[r2SCAN] TiPN3 in C2/c: K/G = 1.64, longitudinal elastic wave velocity (vl) = 10.2 km s⁻¹, S-wave velocity VS = 5.89 km s⁻¹, average sound velocity = 6.54 km s⁻¹, θD = 909 K, minimum lattice thermal conductivity = 2.7 W/(m K)